When In<sub>3</sub>Al<sub>2</sub>P<sub>2</sub>As<sub>3</sub> (#160) is calculated with HISS, the unit-cell volume (hexagonal axes) is 739.6 Å³ and the number of formula units Z is 3.
When kesterite Cu2ZnGeS4 (I-4) is calculated with r2SCAN+rVV10, the unit-cell volume (16 atoms) is 293.0 Å³.
When Au4Ag5 (I4/mmm) is calculated with DFT (r2SCAN), the unit cell volume is 313.3 Å³ and the number of atoms in the cell is 18.
We ran hybrid DFT (HSE06) on BaLaAsSe (#160) and found that its cell volume V (hexagonal axes, 12 atoms) is 395.2 Å³ and its volume per atom is 32.93 Å³.
When PtAs (#194) is calculated with vdW-DF2, the unit-cell volume is 82.84 Å³, the number of formula units Z is 2 and the volume per atom is 20.71 Å³.
We ran revPBE on bismuth niobate (BiNbO<sub>4</sub>) (#52) and found that its unit-cell volume (Z = 4) is 359.3 Å³.
We ran r2SCAN+D3(BJ) on carbon disulphide (CS<sub>2</sub>) (#167) and found that its cell volume (hexagonal axes) is 1888 Å³ and its number of formula units Z is 24.
We ran SevenNet-l3i5 (machine-learned potential) on TiCo (#62) and found that its unit-cell volume (8 atoms) is 106.6 Å³.
We ran SevenNet-0 (machine-learned potential) on Pb<sub>3</sub>CdSn<sub>2</sub>Te<sub>6</sub> (#65) and found that its unit cell volume is 805.8 Å³ and its number of formula units Z is 2.
When BaEu<sub>3</sub>Zn<sub>2</sub> (#99) is calculated with HISS, the unit cell volume is 227.9 Å³, the number of atoms in the cell is 6 and the volume per atom is 37.98 Å³.
When Sn<sub>3</sub>PbGe<sub>2</sub>Si<sub>2</sub> (#5) is calculated with DFT (PBEsol), the volume of the unit cell (16 atoms) is 449.6 Å³ and the volume per atom is 28.10 Å³.
When PbSbAsO6 (P312) is calculated with DFT (PBE), the volume of the conventional unit cell (9 atoms) is 128.2 Å³ and the volume per atom is 14.25 Å³.